{"formula": "CrB-type LaGa", "sg": "Cmcm", "case": "wavelength: 633, thickness: 10", "xc": "DFT-PBEsol", "average 400–700 nm optical absorption per particle volume for a small spherical nanoparticle in water [μm² per μm³]": 19.6, "average 700–1350 nm optical absorption per particle volume for a small spherical nanoparticle in water [μm² per μm³]": 5.2, "average interband ε2 from 800 to 2500 nm": 37.2}